First-principles data

Calculations on rhombohedral Al1 Rh1 Y4 Zn2 (R3̄m, no. 166) with DFT (r2SCAN) yield a reflectance (450 nm) of 48 %, a reflectance (550 nm) of 45 %, a reflectance (633 nm) of 50 % and a reflectance (650 nm) of 50 %. With DFT (r2SCAN), we obtain for monoclinic Rh4 Si3 Sn1 (Pm, no. 6) a reflectance (450 nm) of 48 %, a reflectance (550 nm) of 48 %, a reflectance (633 nm) of 47 % and a reflectance (650 nm) of 46 %. Calculations on ErPtAs (P63/mmc) with DFT (r2SCAN) yield a reflectance (450 nm) of 41 %, a reflectance (550 nm) of 42 %, a reflectance (633 nm) of 46 % and a reflectance (650 nm) of 48 %. With DFT (r2SCAN), we obtain for tetragonal Ag1 Pt1 Ru1 (P4/nmm, no. 129) a reflectance (450 nm) of 68 %, a reflectance (550 nm) of 77 %, a reflectance (633 nm) of 75 % and a reflectance (650 nm) of 75 %. Calculations on tetragonal Cu1 Fe2 Rh3 (P4/mmm, no. 123) with DFT (r2SCAN) yield a reflectance (450 nm) of 58 %, a reflectance (550 nm) of 63 %, a reflectance (633 nm) of 61 % and a reflectance (650 nm) of 62 %. With DFT (r2SCAN), we obtain for tetragonal Au3 Ge1 Pd4 (I4/mmm, no. 139) a reflectance (450 nm) of 52 %, a reflectance (550 nm) of 58 %, a reflectance (633 nm) of 61 % and a reflectance (650 nm) of 62 %. Calculations on SmNiGa (Pnma) with DFT (r2SCAN) yield a reflectance (450 nm) of 45 %, a reflectance (550 nm) of 53 %, a reflectance (633 nm) of 56 % and a reflectance (650 nm) of 55 %. Calculations on trigonal In2 Li1 Mg1 Pd2 (P3̄m1, no. 164) with DFT (r2SCAN) yield a reflectance (450 nm) of 50 %, a reflectance (550 nm) of 51 %, a reflectance (633 nm) of 63 % and a reflectance (650 nm) of 67 %. With DFT (r2SCAN), we obtain for MnPtCuZn (F-43m) a reflectance (450 nm) of 56 %, a reflectance (550 nm) of 51 %, a reflectance (633 nm) of 59 % and a reflectance (650 nm) of 59 %. Calculations on Y3Sc2S7 (C2/m) with DFT (r2SCAN) yield a reflectance (450 nm) of 23 %, a reflectance (550 nm) of 19 %, a reflectance (633 nm) of 15 % and a reflectance (650 nm) of 14 %. With DFT (r2SCAN), we obtain for HoPtGe (Pnma) a reflectance (450 nm) of 38 %, a reflectance (550 nm) of 44 %, a reflectance (633 nm) of 43 % and a reflectance (650 nm) of 43 %. Calculations on Y2CoGe (Amm2) with DFT (r2SCAN) yield a reflectance (450 nm) of 47 %, a reflectance (550 nm) of 50 %, a reflectance (633 nm) of 49 % and a reflectance (650 nm) of 50 %.